Crystal & Symmetry & System & Functional & Remark & Result \\
\hline
MgZn4Te4S & I-4 & - & PET-MAD-S 1.6 (machine-learned potential) & - & shear modulus (VRH average) 22.62 GPa; VRH Young's modulus 58.70 GPa; elastic tensor component C11 72.63 GPa; elastic tensor component C12 33.13 GPa; elastic tensor component C13 38.78 GPa; elastic tensor component C33 68.52 GPa \\
triclinic Y₂CoS₂O₁₄Te₂ & P1̄ & - & r²SCAN+U & - & E above hull 0.0 meV per atom; calculated density 4.52 g/cc; formation energy per atom including spin-orbit coupling -2.136 eV per atom \\
tetragonal GaMnCu₂Se₄ & I4̄2m & - & r2SCAN meta-GGA & - & dNN(Cu–Se) 2.40 Å; dNN(Ga–Se) 2.42 Å; dNN(Mn–Se) 2.50 Å \\
Co2InGe & Fm-3m & (210) surface & r2SCAN meta-GGA & - & surface energy per unit area 0.80 J m-2 \\
K2Pt3Se4 & Fmmm & - & GGA-PBEsol & - & calculated energy gap 0.73 eV \\
tetragonal Pd₆YLa & P4/mmm & - & r2SCAN meta-GGA & - & ΔHf -0.85 eV per atom \\
tetragonal SnRuSc₂C & P4/mmm & - & HSE06 hybrid DFT & - & calculated energy gap 0.00 eV \\
rhombohedral Y₂SSe₂ & R3m & - & vdW-DF2 & - & calculated smallest valence-to-conduction band gap at the same k-point 2.584 eV \\
triclinic Mg₃Nd₆O₂N₂Se₆F₂ (111) & P1̄ & - & r2SCAN meta-GGA & - & surface energy per unit area 0.58 J m-2 \\
orthorhombic EuLiO₂ & Pnma & - & r2SCAN meta-GGA & - & spin splitting between the valence band edges 1.37 eV; width of the fully spin-polarized energy window above the CBM 3.81 eV \\
scheelite-type BaMoO4 & I41/a & (001) surface, ending in 2 O over BaMo, from the bulk band edges & HSE06 hybrid DFT & - & surface ionisation energy 8.04 eV \\
monoclinic C₁₉H₁₉FeN & P2₁ & - & HSE06 hybrid DFT & - & calculated direct gap Eg^dir 4.51 eV; calculated band gap including spin-orbit coupling 4.46 eV \\
tetragonal ZnPdYSi₂ & I4̄m2 & - & GGA-PBEsol & - & in-plane ρ0 × λ (⊥ c) 20.02 10⁻¹⁶ Ω m²; (ρλ)_c 21.66 10⁻¹⁶ Ω m²; ν_VRH 0.265; longitudinal wave speed cL in a polycrystal 5.893 km/s; transverse acoustic velocity vT in polycrystalline form 3.331 km/s; Debye temperature ΘD from the average sound velocity 433.9 K \\
monoclinic ordered La₂Ge₀.₅Si₀.₅ & C2/c & - & r2SCAN meta-GGA & - & dNN(La–Si) 3.13 Å; dNN(La–Ge) 3.17 Å \\
AgMg2InSe4 & Cm & Mg on In's site, in the growth that favours it most & r²SCAN+rVV10 with HSE06 band edges & further charges may be stable & formation energy with the Fermi level at midgap 0.29 eV \\
Sr5(BO3)3Cl & C2221 & - & r2SCAN meta-GGA & - & EFG Vzz (Cl) -1.98 ×10²¹ V/m²; Cl quadrupolar asymmetry parameter ηQ 0.61; Cl NQCC (absolute value) 3.92 MHz; highest nuclear quadrupole resonance frequency of chlorine 2.08 MHz \\
triclinic CdLiBO₃ (110) & P1̄ & 13.1 Å film & HSEsol & doubtful: it includes the strain energy of another functional's geometry & surface energy per unit area 0.96 J m-2 \\
Na2ScBr5 & Cmcm & - & r²SCAN+rVV10 & - & E above hull 79 meV per atom; cohesive energy per atom 3.53 eV per atom; calculated density 3.20 g/cc \\
La2SnS5 & Pbam & (010) surface, ending in S over La, from the bulk band edges & HSE06 hybrid DFT & - & surface ionisation energy 4.58 eV \\
ScCo2SiB & I4mm & - & r2SCAN meta-GGA & - & lightness (L*) 75; CIELAB red-green coordinate a* 2; CIELAB yellow-blue coordinate b* 8; C* 8 \\
orthorhombic HgP₂ & Pna2₁ & vacant phosphorus site, site 4a at 0.01 0.73 0.15 & HSE06 hybrid DFT & further charges may be stable & transition level ε(+/0) measured from the VBM 0.71 eV; transition level ε(+/0) measured down from the CBM 1.21 eV; transition level ε(0/-) measured from the VBM 0.87 eV; transition level ε(0/-) measured down from the CBM 1.05 eV \\
triclinic BSeS & P1̄ & - & r²SCAN+rVV10 & - & modulus of rigidity (G) 10.7 GPa; Young's modulus E 26.1 GPa; transverse contraction ratio 0.22; calculated density 2.99 g/cc; bulk modulus B 11.4 GPa; Ranganathan–Ostoja-Starzewski anisotropy index 7.0 \\
hexagonal InN(101̄0)/orthorhombic InGaN₂(100) [wurtzite (11-20)], fit 3 & - & - & r²SCAN+rVV10 with HSE06 band edges & - & VBO (InN − InGaN₂) -0.177 eV; CBO (InN − InGaN₂) -1.09 eV \\
monoclinic MgSi & P2₁/m & - & r2SCAN meta-GGA & - & absorption cross section per particle volume (C_abs/V) for a small sphere immersed in water, 400 to 700 nm 7.4 μm²/μm³; absorption cross section per particle volume (C_abs/V) for a small sphere immersed in water, 700 to 1350 nm 3.6 μm²/μm³ \\